Calculated properties

Crystal	Space group	Theory	Result
LaAu3B	Pm-3m	BLYP	unit cell volume (Z = 1) 103.8 Å³
EuAgSF	P4/nmm	HSE06	unit cell volume 151.1 Å³; number of atoms in the cell 8